{"compound": "HfCoNiSi2", "space_group": "Cccm", "method": "LDA", "unit cell volume (Z = 4) [Å³]": 255.6}
{"compound": "Ca2Pb", "space_group": "Fm-3m", "method": "PBEsol", "conventional cell volume (Z = 4) [Å³]": 426.9}
{"compound": "WCoP", "space_group": "P-62m", "method": "r²SCAN", "unit cell volume (Z = 3) [Å³]": 108.0}
{"compound": "PdNi2Sn4", "space_group": "P-1", "method": "MACE-MPA-0 (machine-learned potential)", "unit-cell volume (7 atoms) [Å³]": 135.2}
{"compound": "TeMoO6", "space_group": "P4mm", "method": "PET-OMAD-S (machine-learned potential)", "unit cell volume (8 atoms) [Å³]": 114.4}
{"compound": "Mg2IrH5", "space_group": "I4mm", "method": "r²SCAN", "unit cell volume [Å³]": 145.1, "number of formula units Z": 2}
{"compound": "Ba7Sr8CrO16", "space_group": "C2/m", "method": "r2SCAN0", "unit cell volume (64 atoms) [Å³]": 1176}
{"compound": "K2PdCl6", "space_group": "Fm-3m", "method": "HSE06", "volume of the conventional unit cell (Z = 4) [Å³]": 965.9}